First-principles data

We ran PET-OMat-S (machine-learned potential) on W4Nb2TaTi (No. 12) and found that its conventional cell volume is 269.8 Å³ and its number of atoms in the cell is 16.

When InMg3Ge8 (No. 166) is calculated with HISS, the conventional cell volume (hexagonal axes, 36 atoms) is 771.6 Å³.

We ran r²SCAN+rVV10 on C2H8Cl2N4O2Zn (No. 2) and found that its conventional cell volume (Z = 2) is 415.0 Å³.

We ran SevenNet-l3i5 (machine-learned potential) on Zn2LaSrSi2 (No. 164) and found that its conventional cell volume is 140.6 Å³ and its number of formula units Z is 1.

We ran DFT-r2SCAN on AlNi2B2 (No. 65) and found that its conventional cell volume is 91.30 Å³ and its number of atoms in the cell is 10.

We ran PW91 on In4ZnMgO8 (No. 216) and found that its conventional cell volume is 752.1 Å³, its number of formula units Z is 4 and its volume per atom is 13.43 Å³.

We ran DFT-PBEsol on RuMo3V4 (No. 123) and found that its conventional cell volume (Z = 1) is 110.8 Å³.

When Mg3CaI8 (No. 164) is calculated with r²SCAN+rVV10, the conventional cell volume (Z = 1) is 427.1 Å³.

When VTi2NbO8 (No. 8) is calculated with DFT-r2SCAN, the conventional cell volume is 296.6 Å³, the number of formula units Z is 2 and the volume per atom is 12.36 Å³.

We ran MS0 on alpha-CW2 (P-3m1) and found that its conventional cell volume (3 atoms) is 37.07 Å³ and its volume per atom is 12.36 Å³.

When InGaSe3 (Cmc21) is calculated with PET-OMat-S+D3(BJ) (machine-learned potential), the conventional cell volume (20 atoms) is 511.4 Å³.

When GaMgSe2Br (No. 186) is calculated with r²SCAN+rVV10, the conventional cell volume (Z = 2) is 247.4 Å³.